Calculated properties

Task: estimate the vdW-DF3-opt1 result for Au4Sn [I-42m, No. 121].
Answer: unit cell volume 214.6 Å³, number of formula units Z 2 and volume per atom 21.46 Å³

Task: estimate the r2SCAN result for GdRhSi [Pnma].
Answer: volume of the conventional unit cell (Z = 4) 218.4 Å³

Q: What does r²SCAN+U give for NiSb(PO4)2 [P21/m]?
A: The unit-cell volume (Z = 2) is 287.3 Å³.

Task: estimate the rVV10 result for Pb3Cl2Br4 [P-3m1].
Answer: unit cell volume (Z = 1) 303.1 Å³

Q: What does MACE-MPA-0+D3(BJ) (machine-learned potential) give for Sc2GeSe4 [R-3m, No. 166]?
A: The unit-cell volume (hexagonal axes) is 504.1 Å³, the number of formula units Z is 3 and the volume per atom is 24.00 Å³.

Q: What does AM05 give for Y2VAsO8 [I-4, No. 82]?
A: The unit-cell volume is 281.3 Å³ and the number of formula units Z is 2.

Task: estimate the r2SCAN result for LaPd2 [Fd-3m, No. 227].
Answer: volume of the conventional unit cell (Z = 8) 479.8 Å³

Task: estimate the PBEsol result for Cs2NaZnF6 [Fm-3m, No. 225].
Answer: unit cell volume (Z = 4) 654.2 Å³

Q: What does HSE06 give for BiTa3Se6 [P6_3/mcm, No. 193]?
A: The conventional cell volume is 466.2 Å³, the number of atoms in the cell is 20 and the volume per atom is 23.31 Å³.

Task: estimate the r2SCAN result for CdTi2Se4 [C2/m, No. 12].
Answer: unit cell volume 308.4 Å³ and number of formula units Z 2

Task: estimate the MACE-MPA-0 (machine-learned potential) result for CdHgAsI [R3m, No. 160].
Answer: cell volume V (hexagonal axes, 12 atoms) 420.3 Å³ and volume per atom 35.02 Å³

Q: What does PBE give for Y3TiO6 [R3, No. 146]?
A: The unit cell volume (hexagonal axes, Z = 3) is 406.2 Å³.